Simulation summary

With r²SCAN+rVV10, we obtain for Ga2AgBa8 (space group #12) a bulk modulus of 15 GPa.

Calculations on the Te 3d core level of BiSb3Te6 (space group R-3m) (reference: NiTe2, in space group 164) with r2SCAN yield a core-level-to-VBM binding energy difference of 572.43 eV, a shift in binding energy of -0.19 eV, a core-level binding energy shift due to initial-state effects of -0.45 eV and a final-state part of the XPS binding energy shift of 0.26 eV.

Calculations on C19H13N (space group #2) with r²SCAN+rVV10 yield a formation energy per atom of 0.03 eV per atom.

Calculations on CdHCl (space group P21/c) with r2SCAN yield a mean Bader basin volume V_Bader of Cd of 25.7 Å3, a mean Bader basin volume V_Bader of H of 8.7 Å3 and a mean Bader basin volume V_Bader of Cl of 28.4 Å3.

With r2SCAN, we obtain for AuMoTi2 (space group #225) a bulk resistivity at room temperature of 24.2 μΩ·cm.

Calculations on Y4Al2O9 (space group P21/c) with r2SCAN yield a mean Bader basin volume V_Bader of Y of 12.6 Å3, a mean Bader basin volume V_Bader of Al of 3.6 Å3 and a mean Bader basin volume V_Bader of O of 16.1 Å3.

With r²SCAN + SOC, we obtain for Bi2O2S (space group #58) (remark: The undoped crystal's own electrons and holes change the coefficient by 10 μV/K or more up to 10¹⁸ per cm³ at 900 K, and the second set's often at heavier doping and lower temperature too. Those values hang on the gap, and on giving electrons and holes the same relaxation time. r2SCAN usually makes a gap too narrow. HSE06 gives these bands a gap of 1.25 eV) an electrical conductivity per relaxation time σ/τ of the undoped material at 600 K of 0.0010 ×10¹⁸ per Ω m s and an electrical conductivity per relaxation time σ/τ of the undoped material at 900 K of 0.040 ×10¹⁸ per Ω m s.

With r²SCAN+rVV10, we obtain for Ba2SiS4 (space group #11) (at 300 kelvin) a κ_L,a of 1.1 W/mK, a lattice thermal conductivity along the b axis of 1.4 W/mK and a lattice part of the thermal conductivity along c of 1.4 W/mK.

With HSE06, we obtain for Rb3Br2Cl (space group P-3m1) a calculated smallest direct band-gap energy E_g,dir of 5.63 eV, a calculated band gap in the presence of spin-orbit coupling of 5.47 eV and a calculated minimum direct band gap with spin-orbit coupling of 5.47 eV.

With r2SCAN, we obtain for Zn3CuCa2 (space group #69) a spectral extent of optical hyperbolicity of 0.00 eV and an average interband ε₂ between 800 and 2500 nm of 20.

Calculations on Be3Zn4Si3O12S (space group #218) with r2SCAN yield a calculated bandgap energy of 4.72 eV.

Calculations on the (100) face of B1 LaS with r2SCAN yield a work function Φ of 2.07 eV. In experiments on LaS (phase not stated), the work function is 3.73 eV (1500 K, thermionic emission).

Calculations on the bismuth oxybromide/bismuth selenide vdW heterojunction with r²SCAN+rVV10 yield an E_b of 11.82 meV/Å² and a vertical distance between the layers of 3.435 angstrom.

Calculations on AgNi4Sc (space group #216) with PET-OMat-S (machine-learned potential) (remark: without LO-TO splitting) yield an ω_max(Γ) of 347 1/cm.

With r2SCAN, we obtain for Pd6Y2Sb3 (space group #189) a bulk modulus of 105 GPa.

With PET-OMAD-S (machine-learned potential), we obtain for BiLi3Te4 (space group #65) a softest optical mode frequency at q = 0 (negative if unstable) of 45.42 1/cm.

With r2SCAN, we obtain for TaTi3N4 (space group #221) an elastic stiffness C11 of 673 GPa, an elastic stiffness C12 of 134 GPa and an elastic stiffness C44 of 156 GPa.

Calculations on VB2O4 (space group #4) with r²SCAN+U yield an energy above the lowest-energy combination of other phases of 65 meV atom⁻¹.

With r2SCAN, we obtain for the (110) face of HfSr2GeO6 (space group #123) (terminated by a half layer of O, with Sr2HfGeO2 beneath) a mean of the two principal surface stresses (tension positive) of 0.2 N/m.

With r2SCAN, we obtain for LaMgCoAl2 (space group P4/mmm) a mean Bader basin volume V_Bader of La of 26.0 Å3, a mean Bader basin volume V_Bader of Mg of 7.4 Å3, a mean Bader basin volume V_Bader of Co of 36.3 Å3 and a mean Bader basin volume V_Bader of Al of 15.3 Å3.

With HSE06, we obtain for Hg3SeTe2 (space group I-4m2) (-0.75% uniaxial strain along [100]) a calculated bandgap energy of 0.00 eV.

With r2SCAN, we obtain for CoFeHfB2 (space group #119) a spectral extent of optical hyperbolicity of 0.00 eV and an average interband ε₂ between 800 and 2500 nm of 38.

With r2SCAN, we obtain for BaZnSbF (space group P4/nmm) a shear modulus of 20 GPa and a tensile modulus of 52 GPa.

With r²SCAN + SOC, we obtain for electrons in the conduction band of NiNbAs (space group #62) (remark: The undoped crystal's own electrons and holes change the coefficient by 10 μV/K or more up to 10²¹ per cm³ at 300 K, up to 10²¹ at 600 K and up to 10²¹ at 900 K, and the second set's often at heavier doping and lower temperature too. Those values, of which some even have their sign reversed, hang on the overlap, and on giving electrons and holes the same relaxation time. r2SCAN can close a real gap. HSE06 gives these bands no gap) a max. power factor/τ (T = 300 K) of 16 ×10¹⁰ W/(m K² s), a max. power factor/τ (T = 600 K) of 19 ×10¹⁰ W/(m K² s) and a max. power factor/τ (T = 900 K) of 11 ×10¹⁰ W/(m K² s).

With r²SCAN+rVV10, we obtain for Co6C13O12S2 (space group #9) a shear modulus of 5 GPa and a tensile modulus of 13 GPa.

With r²SCAN shifted to the HSE06 gap, we obtain for ReAcLi2N4 (space group #31) a n(0) of 2.45, a clamped-ion dielectric permittivity ε(∞) of 5.99, a n(589 nm) of 2.58, a Δn (long-wavelength limit) of 0.061, a Δn at 589 nm of 0.079 and an Abbe number of 15.

Calculations on C20O2I2F8 (space group #14) with r²SCAN+rVV10 yield a calculated minimum direct band gap with spin-orbit coupling of 1.29 eV.

With r2SCAN, we obtain for CuGa2 on c-BN(001) a γ_int of 4.17 J m-2.

Calculations on NaBeAs (space group P63/mmc) with r²SCAN + SOC yield an intrinsic S at T = 900 K (DOS scattering model) of 576 uV/K.

Calculations on Sc2GaAs (space group Cmcm) with r2SCAN yield a bulk modulus of 84 GPa.

Calculations on CaTl2Cs2Cl6 (space group #12) with r²SCAN+rVV10 yield a V_zz(Cs) of -5.77 ×10²¹ V/m², a η of the EFG at Cs of 0.94, an absolute value of the nuclear quadrupole coupling constant of cesium of 0.478 MHz, a highest-frequency Cs NQR line of 0.093 MHz, a V_zz(Tl) of 7.85 ×10²¹ V/m² and a η of the EFG at Tl of 0.16.

With r2SCAN, we obtain for CuPd3Ca2 (space group #166) a mean Bader charge on calcium atoms of 1.35 e, a mean Bader charge on palladium atoms of -0.83 e and a mean Bader charge on copper atoms of -0.20 e.